Simulation summary

compound & space group & system & method & remark & result \\
\hline
BaMo2O4(AsO4)2 & #14 & - & DFT (r2SCAN) & - & formation energy -2.0 eV/atom \\
CsK2I3 & #71 & - & r2SCAN shifted to the HSE06 gap+SOC & - & refractive index at long wavelengths 1.72; electronic permittivity 2.94; refractive index at 589 nm 1.75; birefringence at long wavelengths 0.003; birefringence at 589 nm 0.004; Abbe number 26 \\
YbAgGe & #189 & - & PBE+D3 & - & bulk modulus 77 GPa \\
Sr2PtGa3 & #69 & - & DFT (r2SCAN) & - & computed band gap 0.0 eV \\
cadmium hafnate & #148 & (10-10) biaxial strain, ε = +2.4% & hybrid DFT (HSE06) & - & lowest optical phonon at the zone centre (negative if imaginary) 90.58 cm⁻¹ \\
Pnma P2O5(100) on Amm2 BaTiO3(010) & - & - & r2SCAN+rVV10 & - & work of separation 1.17 J/m²; shortest distance across 1.50 Å; interface dipole 1.93 eV \\
cesium tetraazidopalladate(II) & #14 & cesium vacancy, chemical potentials set by the host's decomposition products & r2SCAN with HSE06 band edges & further charges may be stable & formation energy with Fermi level in mid gap 3.11 eV \\
a-Si28Sb14Ge12Se46 & - & - & r2SCAN+rVV10 & a learned potential made the glass & harmonic heat capacity (100 K) 0.212 J/(g K); harmonic heat capacity (150 K) 0.262 J/(g K); harmonic heat capacity (200 K) 0.292 J/(g K); harmonic heat capacity (250 K) 0.311 J/(g K); harmonic heat capacity (300 K) 0.323 J/(g K); harmonic heat capacity (400 K) 0.336 J/(g K) \\
TiNb6V & #65 & - & DFT (r2SCAN) & - & states at the Fermi level 1.15 per eV per atom \\
NaNiH3 & #221 & - & r2SCAN shifted to the HSE06 gap & - & direct absorption at 589 nm 0.00 per μm; efficiency of an ideal solar cell 0.5 μm thick by direct absorption 1.9 % \\
Ba2(TeO2)(TeO3) & Pm & - & DFT (r2SCAN) & - & highest polar longitudinal frequency 749 cm-1 \\
Y(CN2)F & #11 & interstitial fluorine, chemical potentials set by the host's decomposition products & r2SCAN with HSE06 band edges & further charges may be stable & formation energy with Fermi level in mid gap 2.67 eV \\